DFT results

crystal, theory, remark, eWF [eV]
BaNi gate electrode on Al2O3, DFT (r2SCAN), a learned potential made the glass; this method failed a lab check: effective work function on HfO₂, 3.315
crystalline Ti3AlC4 on amorphous Al2O3 with 4.5 O/nm² between them, DFT (r2SCAN), a learned potential made the glass; this method failed its lab check, 3.805